First-principles data

* trigonal RhAgNiAl5 in P3m1, No. 156: mBEEF unit-cell volume 119.7 Å³, number of atoms in the cell 8
* Sn3Ge3N8 in R-3m: PET-OMAD-S (machine-learned potential) cell volume (hexagonal axes) 485.1 Å³, number of formula units Z 3